Simulation summary

Task: estimate the r2SCAN result for Mg2HfNb6O11 (magnesium hafnium niobium oxide) (P-3m1, no. 164).
Answer: volume of the unit cell 242.4 Å³, number of atoms in the cell 20 and volume per atom 12.12 Å³

Task: estimate the PBE result for α-tungstic oxide (P4/ncc, no. 130).
Answer: unit cell volume (16 atoms) 227.3 Å³

Q: What does PET-OMat-S (machine-learned potential) give for LiScS2 (lithium scandium sulfide) (R-3m, no. 166)?
A: The cell volume (hexagonal axes, 12 atoms) is 216.0 Å³.

Task: estimate the WC result for InAuSb (indium gold antimonide) (F-43m, no. 216).
Answer: volume of the unit cell (Z = 4) 297.5 Å³ and volume per atom 24.79 Å³

Task: estimate the PET-OMat-S (machine-learned potential) result for Mn3Co4Ge (Fmmm).
Answer: volume of the conventional unit cell 371.0 Å³, number of atoms in the cell 32 and volume per atom 11.59 Å³

Task: estimate the rMS-RPBEl result for ScTe (Fm-3m).
Answer: cell volume V (Z = 4) 205.9 Å³

Task: estimate the PBE result for ZrCoH3 (Cmcm).
Answer: volume of the conventional unit cell (20 atoms) 158.2 Å³

Task: estimate the r2SCAN result for Be5Ge2Si3N10 (I-4, no. 82).
Answer: conventional cell volume (80 atoms) 692.8 Å³

Q: What does r2SCAN give for intermetallic Zn3Al5 (P4/mmm, no. 123)?
A: The cell volume V (Z = 1) is 123.0 Å³ and the volume per atom is 15.37 Å³.

Task: estimate the PBE result for ZrMoSe5 (I4mm).
Answer: unit cell volume 585.3 Å³ and number of formula units Z 2

Q: What does PBEsol give for ZnNiFe4O8 (zinc nickel iron oxide) (R3m, no. 160) (remark: doubtful: the cells may be in different spin or electronic states, so their differences needn't come from the stated change)?
A: The cell volume V (hexagonal axes, 42 atoms) is 398.2 Å³.

Task: estimate the r2SCAN result for Mg2GaSbN4 (Pm, no. 6).
Answer: cell volume (8 atoms) 103.4 Å³